Calculated properties

* Zr2VW3Si3 [Amm2, No. 38]: r²SCAN conventional cell volume 285.7 Å³, number of atoms in the cell 18, volume per atom 15.87 Å³
* NaLiB2C2 [P-6m2, No. 187]: r²SCAN volume of the conventional unit cell 51.36 Å³, number of formula units Z 1, volume per atom 8.560 Å³
* SrHSBr [P63mc, No. 186]: r²SCAN unit cell volume (8 atoms) 226.3 Å³, volume per atom 28.29 Å³
* NbCo2 [Immm, No. 71]: PBEsol volume of the conventional unit cell (6 atoms) 75.13 Å³, volume per atom 12.52 Å³
* MgSc2Au [P4/mmm, No. 123]: MACE-MPA-0 (machine-learned potential) volume of the unit cell 84.65 Å³, number of atoms in the cell 4
* CuCrSe2 [R3m, No. 160]: r²SCAN+rVV10 volume of the conventional unit cell (hexagonal axes, 12 atoms) 226.0 Å³, volume per atom 18.83 Å³
* rutile GeO2 [P42/mnm, No. 136]: PET-OMat-S+D3(BJ) (machine-learned potential) cell volume 57.54 Å³, number of formula units Z 2, volume per atom 9.590 Å³
* C4F6 [R-3m]: HSE06+D3 cell volume V (hexagonal axes) 418.0 Å³, number of formula units Z 3
* SrPtCu4 [P-6m2, No. 187]: PET-OMat-S (machine-learned potential) unit-cell volume (6 atoms) 99.92 Å³, volume per atom 16.65 Å³
* SrCaTiZrO6 [F-43m, No. 216]: MACE-MPA-0 (machine-learned potential) unit cell volume 529.8 Å³, number of formula units Z 4, volume per atom 13.25 Å³
* Mg3Hg2S3Te2 [I-4m2, No. 119]: HSE06 conventional cell volume 552.8 Å³, number of atoms in the cell 20
* beta-K3AlF6 [I4/m, No. 87]: RPBE unit cell volume (Z = 10) 1735 Å³
* Pb3Cu2O5 [Immm, No. 71]: SevenNet-l3i5 (machine-learned potential) volume of the conventional unit cell 298.3 Å³, number of atoms in the cell 20, volume per atom 14.92 Å³
* AgInSnSe4 [I-4, No. 82]: HSE06+D3 unit cell volume 373.9 Å³, number of atoms in the cell 14
* Ti3GaN [P4/mbm, No. 127]: PBEsol unit cell volume (10 atoms) 133.8 Å³, volume per atom 13.38 Å³
* DyNi2O6 [P-31m, No. 162]: r²SCAN volume of the conventional unit cell (9 atoms) 95.55 Å³, volume per atom 10.62 Å³
* BaSrSb6 [P4/mmm, No. 123]: MACE-MPA-0 (machine-learned potential) unit cell volume 244.4 Å³, number of atoms in the cell 8
* WTiO4 [Cm]: r²SCAN cell volume 298.0 Å³, number of formula units Z 4
* Be2Zn5S4Se3 [R3m, No. 160]: r²SCAN unit cell volume (hexagonal axes, 42 atoms) 814.9 Å³
* beta-HgS [F-43m]: PET-OMat-S (machine-learned potential) volume of the unit cell 215.8 Å³, number of formula units Z 4, volume per atom 26.98 Å³
* CdMg3ZnO5 [P1]: r²SCAN unit-cell volume (10 atoms) 126.0 Å³, volume per atom 12.60 Å³
* Ga2AlTe3 [C2/m, No. 12]: PET-OMat-S+D3(BJ) (machine-learned potential) volume of the conventional unit cell 719.9 Å³, number of formula units Z 4
* Nb3C2 [R3m, No. 160]: r²SCAN volume of the conventional unit cell (hexagonal axes) 195.8 Å³, number of formula units Z 3
* TiAl5 [C2/m, No. 12]: HSE06 volume of the conventional unit cell 194.0 Å³, number of atoms in the cell 12